{"compound": "ZnO", "system": "diffusion of interstitial Al, q = +3", "method": "DFT (r2SCAN)", "remark": "In r2SCAN a form with the displaced host atom further from the guest, or the host further rearranged, lies up to 0.3 eV below the lowest compact form", "migration barrier (within the (0 0 1) plane) [eV]": 1.61, "upper bound on the migration barrier (in all three dimensions) [eV]": 1.67}
{"compound": "Ge", "system": "Na migration by the interstitial mechanism, diamond-cubic, charge +1", "method": "hybrid DFT (HSE06)", "migration barrier (in all three dimensions) [eV]": 0.97}
{"compound": "BN", "system": "diffusion of interstitial F, zinc-blende, q = -1", "method": "RPA+ on r2SCAN's orbitals", "remark": "r2SCAN's barrier changed by -0.42 eV from the smaller supercell to the larger, so it may not be converged in the cell's size; this method missed its lab check", "migration barrier (in all three dimensions) [eV]": 1.20}
{"compound": "YOF", "space_group": "R-3m, No. 166", "system": "diffusion of interstitial Ca, rhombohedral, q = +2", "method": "DFT (r2SCAN)", "remark": "In r2SCAN the search met a form with two or more host atoms on other elements' sites, 2.2 eV under the path's top", "migration barrier (in all three dimensions) [eV]": 3.85}